Simulation summary

RbAuF2 (P63/mmc); r²SCAN shifted to the HSE06 gap + spin-orbit coupling; ordinary refractive index at 589 nm 1.62; refractive index for 589 nm light polarised parallel to the c-axis 1.57